## TlVCl₂F (space group P4/mmm, No. 123)
r²SCAN+U results
conventional cell volume (Z = 1): 106.0 Å³

## MoBeZn (space group Imma, No. 74)
GGA-PBE results
unit cell volume (12 atoms): 146.5 Å³

## Ti9C6Sb2 (space group P-31m)
r²SCAN results
unit cell volume (Z = 1): 232.9 Å³

## Gd3Pt4 (space group R-3)
r²SCAN results
cell volume (hexagonal axes, 42 atoms): 881.6 Å³
volume per atom: 20.99 Å³

## Hg₄SiGe₃ (space group R3m, No. 160)
MS0 results
unit cell volume (hexagonal axes): 623.2 Å³
number of formula units Z: 3

## RbScTiO₄ (space group P1̄, No. 2)
r²SCAN+rVV10 results
unit cell volume (14 atoms): 199.5 Å³

## Ga₂BiSb (space group R3m, No. 160)
GGA-PBE results
unit cell volume (hexagonal axes, Z = 3): 380.6 Å³

## Ti₃VSi₂ (space group Cmmm, No. 65)
r²SCAN results
unit-cell volume (12 atoms): 175.3 Å³